LDA predicts that In<sub>2</sub>SeBr<sub>6</sub> (I4/m, tetragonal) has a unit cell volume (18 atoms) of 497.6 Å³. r²SCAN+rVV10 gives Mg<sub>2</sub>HgCdTe<sub>4</sub> (R3m, rhombohedral) a unit cell volume (hexagonal axes) of 816.7 Å³ and a number of formula units Z of 3. LDA gives Ag (Im-3m) a unit cell volume of 32.55 Å³ and a number of atoms in the cell of 2. LDA gives NiZnGaBi (P3m1, trigonal) a unit cell volume (4 atoms) of 70.67 Å³ and a volume per atom of 17.67 Å³. optB88-vdW predicts that TaNbMo<sub>2</sub>P<sub>4</sub> (Amm2, orthorhombic) has a unit cell volume of 248.2 Å³ and a number of atoms in the cell of 16. rev-vdW-DF2 predicts that In<sub>3</sub>AlN<sub>2</sub>P<sub>2</sub> (Amm2, orthorhombic) has a unit cell volume of 308.7 Å³ and a number of atoms in the cell of 16. PET-OMat-S (machine-learned potential) predicts that ZrSnMoO<sub>6</sub> (Cm, monoclinic) (remark: doubtful: it relaxed to a cell whose proportions differ from the given one's by over 8%) has a unit cell volume (Z = 2) of 217.9 Å³. PBE predicts that SnSi<sub>5</sub>C<sub>3</sub>Ge<sub>3</sub> (P3m1, trigonal) has a unit cell volume of 202.7 Å³, a number of formula units Z of 1 and a volume per atom of 16.89 Å³. EAM (force field) predicts that Ta<sub>6</sub>Al<sub>7</sub> (R-3m, rhombohedral) has a unit cell volume (hexagonal axes, 39 atoms) of 682.7 Å³ and a volume per atom of 17.51 Å³. HSE06 gives CsAg<sub>2</sub>TlSe<sub>2</sub> (P-3m1, trigonal) a unit cell volume (Z = 1) of 179.5 Å³. revPBE+D3(BJ) predicts that TeSe (F-43m, cubic) has a unit cell volume of 292.5 Å³, a number of formula units Z of 4 and a volume per atom of 36.56 Å³. optB86b-vdW predicts that ZrZn<sub>2</sub> (P6<sub>3</sub>/mmc, hexagonal) has a unit cell volume of 101.2 Å³ and a number of formula units Z of 2. r2SCAN gives Ba<sub>3</sub>Ca<sub>3</sub>IrGa<sub>2</sub> (P-62m, hexagonal) a unit cell volume (9 atoms) of 306.2 Å³. r²SCAN+D4 gives Y3BiSe2S4 (P21/m) a unit cell volume (Z = 2) of 566.2 Å³. r2SCAN predicts that SrTiF<sub>6</sub> (R-3m, rhombohedral) has a unit cell volume (hexagonal axes, 24 atoms) of 309.9 Å³. r2SCAN predicts that Sc<sub>3</sub>Pt<sub>2</sub>Ag<sub>3</sub> (P-62m, hexagonal) has a unit cell volume of 151.0 Å³ and a number of formula units Z of 1. r²SCAN+D3(BJ) predicts that InAlCl<sub>6</sub> (C2, monoclinic) has a unit cell volume of 387.6 Å³ and a number of formula units Z of 2. r2SCAN predicts that CsAgSiTe<sub>3</sub> (P2<sub>1</sub>3, cubic) has a unit cell volume (Z = 12) of 2830 Å³. r2SCAN gives VCoNi<sub>2</sub> (I4/mmm, tetragonal) a unit cell volume of 87.84 Å³, a number of atoms in the cell of 8 and a volume per atom of 10.98 Å³. r2SCAN predicts that SrPdAl4 (Pmma) has a unit cell volume (12 atoms) of 241.8 Å³. PBEsol predicts that Ta<sub>2</sub>MoHg (P4/nmm, tetragonal) has a unit cell volume (8 atoms) of 142.3 Å³. HSE06 predicts that TlIO<sub>3</sub> (R3m, rhombohedral) has a unit cell volume (hexagonal axes) of 291.9 Å³ and a number of formula units Z of 3. r²SCAN+rVV10 gives C<sub>3</sub>Se<sub>2</sub>Cl<sub>4</sub> (P2<sub>1</sub>/m, monoclinic) a unit cell volume of 380.0 Å³ and a number of formula units Z of 2. LDA predicts that Sc<sub>6</sub>InSnC<sub>2</sub> (Fm-3m, cubic) has a unit cell volume (40 atoms) of 702.5 Å³.